Ag2SnTe4Zn (space group I-42m, no. 121) | PBEsol | bulk elastic modulus 47 GPa
In2SSe2 (space group I41md, no. 109) | r2SCAN+rVV10 | inverse volume compressibility 19.6 GPa
BeS3TeZn3 (space group P3m1, no. 156) | PBEsol (remark: without LO-TO splitting) | ω_max(Γ) 571 1/cm
Pd2Te (space group Pnma) | r2SCAN | absorption cross section per unit volume of a small sphere in water from 400 to 700 nm 22 μm²/μm³ | absorption cross section per unit volume of a small sphere in water from 700 to 1350 nm 5.8 μm²/μm³
BC4CuN4 (space group P-43m, no. 215), electrons | HSE06 + spin-orbit coupling | thermopower at 600 K for a doping level of 1e+18 cm⁻³ -849 μV K⁻¹ | thermopower at 600 K for a doping level of 1e+19 cm⁻³ -650 μV K⁻¹ | thermopower at 600 K for a doping level of 1e+20 cm⁻³ -452 μV K⁻¹ | thermopower at 600 K for a doping level of 1e+21 cm⁻³ -256 μV K⁻¹
P63/mmc C (0001) grown on P4/mmm MnPd (110) | r2SCAN+rVV10 | interface separation energy 0.533 J m⁻² | shortest film–substrate distance 2.69 Å | work function of C minus that of MnPd 0.241 eV
GeNi3Y4 (space group Pmm2, no. 25) | r2SCAN | average Bader volume of Y 17.0 Å^3 | average Bader volume of Ni 24.0 Å^3 | average Bader volume of Ge 27.5 Å^3
Al2NiS4 (space group P4122, no. 91), T = 600 K | r2SCAN | lattice thermal conductivity 6.1 W/mK | phonon thermal conductivity of the isotopically pure crystal 6.1 W/mK | κL at 100 nm grain size 3.5 W/mK | thermal diffusivity α (lattice only) 2.7 mm²/s | constant-volume volumetric heat capacity ρc_v 2.28 MJ/(m³ K) | heat-capacity-weighted anharmonic linewidth-to-frequency ratio in percent 2.0
BaCoO8Se2 (space group R-3, no. 148), ferromagnetic alignment | LDA+U | net spin moment 0.2 μB per atom
K2O6TaZr (space group Fm-3m, no. 225) | HSE06 | lowest q = 0 optical phonon frequency ν_opt (minus sign if imaginary) 158.9 1/cm
O3W (space group P63cm, no. 185) | HSE06 | high-frequency dielectric constant 4.38 | refraction index 2.09 | optical anisotropy Δn 0.048 | reflectivity below the band gap 0.125 | electronic polarizability 7.64 Å³ per formula unit; vs measured: O3W (P21/c): electronic permittivity = 5 (300 K), refractive index = 2.5 (single crystal, 298 K, mean of principal indices, modified Chaulnes method), size of the birefringence = 0.42 (single crystal, 298 K, maximum birefringence, modified Chaulnes method)
Ba4Pt (space group P2/m, no. 10) | PBEsol | calculated energy band gap 0.0 eV